Calculated properties

Task: estimate the r2SCAN result for Ca$_{2}$Ge$_{2}$Pt in C2/m.
Answer: DOS at the Fermi level (SOC included) 0.32 per eV per atom

Q: What does r2SCAN give for Hf3Zn2Al4 in C2/m?
A: The DOS at the Fermi level (SOC included) is 0.25 per eV per atom and the cohesive energy E$_{c}$ including the spin-orbit interaction is 4.36 eV per atom.

Task: estimate the r2SCAN result for CaCuSn in Imm2.
Answer: DOS at the Fermi level (SOC included) 0.35 per eV per atom

Task: estimate the r2SCAN result for Al$_{4}$CoIrNi$_{2}$ in R-3m.
Answer: DOS at the Fermi level (SOC included) 0.37 per eV per atom and cohesive energy E$_{c}$ including the spin-orbit interaction 5.02 eV per atom

Q: What does r2SCAN give for Bi$_{3}$Sc$_{10}$Sn$_{3}$ in P-62m?
A: The DOS at the Fermi level (SOC included) is 0.58 per eV per atom.

Task: estimate the r2SCAN result for ordered LiHg$_{0.5}$Zn$_{0.5}$F$_{4}$ in C2/m.
Answer: DOS at the Fermi level (SOC included) 0.25 per eV per atom

Task: estimate the r2SCAN result for CaZn2Sn2 in C2/m.
Answer: DOS at the Fermi level (SOC included) 0.09 per eV per atom

Q: What does r2SCAN+rVV10 give for SbTe2 in P-3m1?
A: The DOS at the Fermi level (SOC included) is 0.69 per eV per atom.